First-principles data

optB86b-vdW run on pyrite-type osmium(IV) sulfide finished: cell volume V (12 atoms) = 180.4 Å³
r²SCAN+rVV10 run on Cs2USbS6 [R-3m] finished: cell volume V (hexagonal axes) = 1736 Å³, number of formula units Z = 6
r²SCAN+rVV10 run on cubic tricadmium diarsenide [Pn3̄m] finished: cell volume V = 255.5 Å³, number of formula units Z = 2
r2SCAN run on cubic Zn₃MgO [Pm3̄m] finished: cell volume V (Z = 1) = 76.38 Å³
PET-MAD-S 1.6 (machine-learned potential) run on trigonal CaWF₆ [P312] finished: cell volume V = 122.5 Å³, number of atoms in the cell = 8, volume per atom = 15.31 Å³
HSE06+D3(BJ) run on monoclinic AsS₂ [C2/m] finished: cell volume V (Z = 4) = 253.3 Å³
PBEsol run on hexagonal Ba₃Ca₃Sr₂Ta₄O₁₈ [P6̄] finished: cell volume V = 463.2 Å³, number of formula units Z = 1
r2SCAN run on tetragonal strontium metatantalate [P4/mmm] finished: cell volume V (Z = 1) = 123.9 Å³
AM05 run on Ge5SiC2 [R3m] finished: cell volume V (hexagonal axes) = 408.3 Å³, number of formula units Z = 3
r²SCAN+SOC run on Zr6MoSn [Pm-3] finished: cell volume V = 172.7 Å³, number of formula units Z = 1
PBEsol run on Cs2KRbSeS [I212121] finished: cell volume V = 999.0 Å³, number of formula units Z = 4
r²SCAN+rVV10 run on orthorhombic SrPbBrCl₃ [Pmn2₁] finished: cell volume V (12 atoms) = 326.0 Å³, volume per atom = 27.17 Å³